DFT results

scandium tin niobium oxide ScSnNbO6 in P42nm
functional: r2SCAN
elastic tensor component C11: 259 GPa
elastic tensor component C12: 176 GPa
elastic tensor component C13: 145 GPa
elastic tensor component C33: 431 GPa
elastic tensor component C44: 94.7 GPa
elastic tensor component C66: 203 GPa

Y-Rh-Ga compound YRh2Ga3 in P6/mmm
functional: r2SCAN
absorptive part of the interband relative permittivity at 3 eV: 8.4
absorptive part of the interband relative permittivity at 5 eV: 7.1

W-Nb-Mo compound WNbMo3 in R3m
functional: rev-vdW-DF2
theoretical energy band gap: 0.00 eV

K4PtAs2 in R-3m
functional: r2SCAN+rVV10 shifted to the HSE06 gap
index of refraction at 589 nm for light polarized perpendicular to the c-axis: 1.76
refractive index along the c axis at 589 nm: 1.08

Tb10B2Br15 in P-1
functional: r2SCAN+rVV10
mean Bader effective charge QB of Tb: 1.61 e
mean Bader effective charge QB of B: -2.39 e
mean Bader effective charge QB of Br: -0.75 e

Ba2HoReO6 in Fm-3m
functional: r2SCAN
remark: With all its spins parallel, the crystal lies 7.6 meV per spin above this order in r2SCAN, which is far more than in the model. So its spins don't follow the model, and none of these values can be relied on
mean Re spin magnetic moment including the spin polarization it induces: 1.86 Bohr magnetons

delta′-Ti2N in I41/amd, +1.2% uniaxial strain along [001]
functional: PET-MAD-S 1.6 (machine-learned potential)
strain energy: 1.335 meV per atom
stress along the uniaxial loading direction (positive for tension): 2.942 GPa

C4H5F2NO2 in P21/c
functional: HSE06
theoretical energy band gap: 7.21 eV

potassium thallium sulfide KTlS in P21/m, (100) facet, 11.1 Å film
functional: LDA
remark: doubtful: it includes the strain energy of another functional's geometry
surface energy per unit area: 0.25 J/m²

MgHgBe2Te4 in R3m
functional: r2SCAN
hole eff. mass (directional harmonic avg.): 0.290 m_e

calcium nickel silver antimonide Ca2Ni4AgSb3 in P-4m2, on the lattice of Ca2Pd4AgSb3
functional: r2SCAN
theoretical energy band gap: 0.00 eV

MgCd2S3 in Cmc21
functional: r2SCAN
index of refraction for a-polarized light: 2.172
n (E ∥ b): 2.174
nc: 2.189